First-principles data

GaAlS3 (Cmc21), at 600 K by r²SCAN+rVV10 → median group speed of heat-carrying modes in the direction of best heat conduction 2.5 km s⁻¹, median lifetime of heat-carrying phonons along the direction of highest thermal conductivity 4.6 ps
Ba₆TeS₄ (Cmcm), at 300 K by r²SCAN+rVV10 → median heat-carrier speed in the least thermally conductive direction 1.0 km s⁻¹, median τ of heat-carrying phonons along the direction of lowest κ 20 ps
KNaTeO3·3H2O (P31c), at 300 K by r²SCAN → median group velocity of heat-carrying phonons 2.2 km s⁻¹
Mg₂Ga₂Te₂S₃ (P3̄m1), at 300 K by r²SCAN+rVV10 → median heat-carrier speed in the least thermally conductive direction 1.3 km s⁻¹, median τ of heat-carrying phonons along the direction of lowest κ 40 ps
CsAs₄O₆I (P6/mmm), at 600 K by r²SCAN+rVV10 → median group speed of heat-carrying modes in the direction of best heat conduction 2.4 km s⁻¹, median lifetime of heat-carrying phonons along the direction of highest thermal conductivity 1.8 ps
CaW₂O₆ (C2/m), at 300 K by r²SCAN+U → median heat-carrier speed in the least thermally conductive direction 1.5 km s⁻¹, median τ of heat-carrying phonons along the direction of lowest κ 14 ps
Mg₂Ga₂Se₂S₃ (P3̄m1), at 300 K by r²SCAN+rVV10 → median heat-carrier speed in the least thermally conductive direction 1.1 km s⁻¹, median τ of heat-carrying phonons along the direction of lowest κ 42 ps
calcium thioaluminate (Fddd), at 300 K by r²SCAN → median heat-carrier speed in the least thermally conductive direction 2.4 km s⁻¹, median τ of heat-carrying phonons along the direction of lowest κ 7.1 ps
CsTmCoS₃ (Cmcm), at 300 K by r²SCAN+rVV10 → median group speed of heat-carrying modes in the direction of best heat conduction 1.4 km s⁻¹, median lifetime of heat-carrying phonons along the direction of highest thermal conductivity 11 ps
Ba2MnO4 (I4/mmm), at 600 K by r²SCAN+U → median heat-carrier speed in the least thermally conductive direction 2.2 km s⁻¹, median τ of heat-carrying phonons along the direction of lowest κ 4.5 ps
RhSb₃S₈ (R3̄m), at 600 K by r²SCAN+rVV10 → median group speed of heat-carrying modes in the direction of best heat conduction 2.2 km s⁻¹, median lifetime of heat-carrying phonons along the direction of highest thermal conductivity 5.4 ps
CsPt₂Se₃ (R3̄m), at 300 K by r²SCAN+rVV10 → median heat-carrier speed in the least thermally conductive direction 0.90 km s⁻¹, median τ of heat-carrying phonons along the direction of lowest κ 38 ps
Dy(SeO₃)Cl (Pnma), at 300 K by r²SCAN → median heat-carrier speed in the least thermally conductive direction 1.5 km s⁻¹, median τ of heat-carrying phonons along the direction of lowest κ 9.6 ps
Cu(O₂)F (C222₁), at 300 K by r²SCAN+rVV10 → median heat-carrier speed in the least thermally conductive direction 1.6 km s⁻¹, median τ of heat-carrying phonons along the direction of lowest κ 7.4 ps
Ga₅P₃Se₂S (Pmm2), at 600 K by r²SCAN → median group speed of heat-carrying modes in the direction of best heat conduction 1.9 km s⁻¹, median lifetime of heat-carrying phonons along the direction of highest thermal conductivity 27 ps
CsErP2O7 (P21/c), at 300 K by r²SCAN → median group velocity of heat-carrying phonons 1.8 km s⁻¹, median relaxation time τ of the heat carriers 5.0 ps
nickel dibromide (R3̄m), at 600 K by r²SCAN+U+rVV10 → median heat-carrier speed in the least thermally conductive direction 1.2 km s⁻¹, median τ of heat-carrying phonons along the direction of lowest κ 13 ps
CsSmSiS₄ (P2₁2₁2₁), at 300 K by r²SCAN+rVV10 → median group speed of heat-carrying modes in the direction of best heat conduction 1.3 km s⁻¹, median lifetime of heat-carrying phonons along the direction of highest thermal conductivity 8.6 ps
orthorhombic palladium disulfide (Pbca), at 600 K by r²SCAN+rVV10 → median heat-carrier speed in the least thermally conductive direction 1.3 km s⁻¹, median τ of heat-carrying phonons along the direction of lowest κ 28 ps
nickel metasilicate (C2/c), at 600 K by r²SCAN+U → median group speed of heat-carrying modes in the direction of best heat conduction 2.8 km s⁻¹, median lifetime of heat-carrying phonons along the direction of highest thermal conductivity 1.1 ps
Ca2BiMnO6 (Cmc21), at 600 K by r²SCAN+U → median heat-carrier speed in the least thermally conductive direction 1.7 km s⁻¹, median τ of heat-carrying phonons along the direction of lowest κ 2.3 ps
NiS6F2 (C2/m), at 300 K by r²SCAN+rVV10 → median heat-carrier speed in the least thermally conductive direction 1.3 km s⁻¹, median τ of heat-carrying phonons along the direction of lowest κ 6.0 ps
CaAl₂Se₄ (Cccm), at 600 K by r²SCAN+rVV10 → median group speed of heat-carrying modes in the direction of best heat conduction 1.8 km s⁻¹, median lifetime of heat-carrying phonons along the direction of highest thermal conductivity 2.7 ps
BaCuCrTe₃ (P2₁/m), at 600 K by r²SCAN+rVV10 → median group speed of heat-carrying modes in the direction of best heat conduction 1.3 km s⁻¹, median lifetime of heat-carrying phonons along the direction of highest thermal conductivity 4.8 ps
RbYbO₂ (R3̄m), at 600 K by r²SCAN → median group speed of heat-carrying modes in the direction of best heat conduction 1.9 km s⁻¹, median lifetime of heat-carrying phonons along the direction of highest thermal conductivity 3.8 ps
BaAu₂SnS₄ (I222), at 600 K by r²SCAN+rVV10 → median heat-carrier speed in the least thermally conductive direction 0.96 km s⁻¹, median τ of heat-carrying phonons along the direction of lowest κ 5.3 ps
KBPO4F (Cc), at 600 K by r²SCAN → median group speed of heat-carrying modes in the direction of best heat conduction 2.3 km s⁻¹, median lifetime of heat-carrying phonons along the direction of highest thermal conductivity 0.56 ps
Ag₃Mg₂PtO₆ (C2/m), at 300 K by r²SCAN → median group speed of heat-carrying modes in the direction of best heat conduction 3.2 km s⁻¹, median lifetime of heat-carrying phonons along the direction of highest thermal conductivity 50 ps
WMo3Se2S6 (P-6m2), at 300 K by r²SCAN+rVV10 → median heat-carrier speed in the least thermally conductive direction 1.5 km s⁻¹, median τ of heat-carrying phonons along the direction of lowest κ 82 ps
KBe2(BO3)F2 (R-3c), at 300 K by r²SCAN → median heat-carrier speed in the least thermally conductive direction 1.5 km s⁻¹
Cs₂LiMnO₄ (Cmc2₁), at 300 K by r²SCAN+U → median heat-carrier speed in the least thermally conductive direction 1.2 km s⁻¹, median τ of heat-carrying phonons along the direction of lowest κ 8.2 ps
Mg₄P₆ON₁₂ (I4̄3m), at 600 K by r²SCAN → median group velocity of heat-carrying phonons 4.9 km s⁻¹